Computed values

formula, space group, theory, result
intermetallic MnPd4CuGa2, P4/mmm, r2SCAN, E_hull 18 meV/atom; cohesive energy Ec 4.18 eV atom⁻¹; density of states at the Fermi level 0.34 per eV per atom; γ_bare 6.40 mJ/(mol K²); density 10.02 g/cc
AuScTe2, Amm2, r2SCAN+rVV10, E_hull 82 meV/atom; cohesive energy Ec 4.10 eV atom⁻¹; density of states at the Fermi level 0.18 per eV per atom; γ_bare 1.72 mJ/(mol K²); density 8.24 g/cc; formation energy per atom including spin-orbit coupling -0.830 eV atom⁻¹
Ba2Ag4GaSn3, P-4m2, r2SCAN, E_hull 46 meV/atom; cohesive energy Ec 3.19 eV atom⁻¹; density of states at the Fermi level 0.47 per eV per atom; γ_bare 11.1 mJ/(mol K²); density 7.21 g/cc; formation energy per atom including spin-orbit coupling -0.378 eV atom⁻¹
intermetallic La3Cu2In3, P-62m, r2SCAN, E_hull 78 meV/atom; cohesive energy Ec 3.78 eV atom⁻¹; density of states at the Fermi level 0.58 per eV per atom; γ_bare 10.88 mJ/(mol K²); density 7.03 g/cc
La5CoSb2 (lanthanum cobalt antimonide), Pbam, r2SCAN+rVV10, E_hull 0.0 meV/atom; cohesive energy Ec 4.80 eV atom⁻¹; density of states at the Fermi level 0.73 per eV per atom; γ_bare 13.68 mJ/(mol K²); density 6.78 g/cc; formation energy per atom including spin-orbit coupling -0.839 eV atom⁻¹
Mg3NiGa3Ge2 (magnesium nickel gallium germanide), P-62m, r2SCAN, E_hull 73 meV/atom; cohesive energy Ec 3.12 eV atom⁻¹; density of states at the Fermi level 0.16 per eV per atom; γ_bare 3.33 mJ/(mol K²); density 5.32 g/cc
Rb2BiCu3F12 (rubidium bismuth copper fluoride), R-3m, r2SCAN, E_hull 38 meV/atom; cohesive energy Ec 3.71 eV atom⁻¹; density of states at the Fermi level 0.06 per eV per atom; γ_bare 2.3 mJ/(mol K²); density 4.94 g/cc; formation energy per atom including spin-orbit coupling -2.227 eV atom⁻¹
intermetallic Pt4Zn7Ga, P-1, r2SCAN, E_hull 95 meV/atom; cohesive energy Ec 3.42 eV atom⁻¹; density of states at the Fermi level 0.26 per eV per atom; γ_bare 7.4 mJ/(mol K²); density 12.18 g/cc; formation energy per atom including spin-orbit coupling -0.410 eV atom⁻¹